Calculated properties

Compound	Space group	Functional	Vibrational entropy (50 K) [J/(mol K)]	Vibrational entropy (100 K) [J/(mol K)]	Vibrational entropy (200 K) [J/(mol K)]	Vibrational entropy (298 K) [J/(mol K)]	Vibrational entropy (600 K) [J/(mol K)]	Vibrational entropy (1000 K) [J/(mol K)]
BaAg2SnSe4	I222	r²SCAN+rVV10	78.4	169.6	289.6	365.6	502.4	604.0